DFT results

BaCeRb2S4 [Imma] was studied in r2SCAN+rVV10, where its mean Rb Bader volume equals 28.7 Å³, its mean Ba Bader volume equals 27.5 Å³, its mean Ce Bader volume equals 19.4 Å³ and its mean S Bader volume equals 35.6 Å³.
NiSb4SnTi10 [I422] was studied in DFT (r2SCAN), where its DOS at the Fermi level equals 0.72 per eV per atom.
Mg2N8Si5 [Cc] was studied in hybrid DFT (HSE06), where its theoretical bandgap equals 4.69 eV.
Within DFT (r2SCAN), V3AuN [Cmmm] is found to have an average net Bader charge per V atom of 1.14 e, an average net Bader charge per Au atom of -1.58 e and an average net Bader charge per N atom of -1.85 e.